Simulation summary

orthorhombic gadolinium disilicate (Pnma)
functional: r²SCAN
m_h* (∥ b): 2.2 mₑ
hole effective mass along c: 4.2 mₑ

triclinic C13H10Cl2N2PtS (P-1)
functional: r2SCAN+rVV10
hole effective mass at 18° from [1−10]: 3.3 mₑ
hole mass 8° off the c-axis: 16 mₑ

monoclinic thorium zirconium fluoride (ThZrF8) (P2_1/c)
functional: r²SCAN
a-axis hole mass m_h,a: 6.7 mₑ
m_h* (∥ b): 12 mₑ

Sr6CoRu2O12 (C2/m)
functional: r2SCAN+U
m_h* (∥ b): 2.3 mₑ
hole eff. mass (15° from bc-plane normal): 20 mₑ
hole mass 15° off the c-axis: 33 mₑ

orthorhombic AcMgON (Pca2_1)
functional: r²SCAN
hole effective mass along c: 0.32 mₑ
a-axis hole mass m_h,a: 3.0 mₑ
m_h* (∥ b): 10 mₑ

tetragonal Tl2CdGeTe4 (I-42m)
functional: r2SCAN+rVV10
m* of holes parallel to the (001) plane: 0.33 mₑ
hole effective mass along c: 1.9 mₑ

triclinic C14H10CdN6S2 (P-1)
functional: r2SCAN+rVV10
hole eff. mass (19° from a): 0.50 mₑ
hole effective mass at 15° from [110]: 2.3 mₑ
hole effective mass m_h* normal to the (001) plane: 12 mₑ

triclinic C10H9NO3 (P-1)
functional: r2SCAN+rVV10
hole eff. mass (3° from a): 6.3 mₑ
hole effective mass at 21° from the b axis: 7.1 mₑ
effective mass of holes at 18° to the ab-plane normal: 13 mₑ

monoclinic Cd3O2S (Cc)
functional: r²SCAN
hole mass 6° off the c-axis: 0.50 mₑ
m_h* (∥ b): 2.6 mₑ
hole eff. mass (6° from bc-plane normal): 2.8 mₑ

triclinic RbCl2F7 (P-1)
functional: r²SCAN
hole eff. mass (4° from a): 12 mₑ

CsAg2YCl6 (R3)
functional: r2SCAN+rVV10
m* of holes parallel to the (001) plane: 2.5 mₑ
hole effective mass along c: 1.2 mₑ

FrFeTe2 (Immm)
functional: r2SCAN+rVV10
m_h* (∥ b): 0.55 mₑ
a-axis hole mass m_h,a: 0.64 mₑ
hole effective mass along c: 2.9 mₑ

monoclinic vanadium telluride (V2Te9) (C2/c)
functional: r2SCAN+rVV10
m_h* along [101]: 3.6 mₑ
hole effective mass at 15° from [10−1]: 6.0 mₑ
m_h* (∥ b): 21 mₑ

RbSF5 (Pnma)
functional: r²SCAN
hole effective mass along c: 9.2 mₑ
m_h* (∥ b): 13 mₑ
a-axis hole mass m_h,a: 22 mₑ

orthorhombic K2Cu2(SO4)3 (P2_12_12_1)
functional: r²SCAN
a-axis hole mass m_h,a: 1.4 mₑ

trigonal potassium mercury aluminum fluoride (KHgAlF6) (P-31c)
functional: r²SCAN
m* of holes parallel to the (001) plane: 9.2 mₑ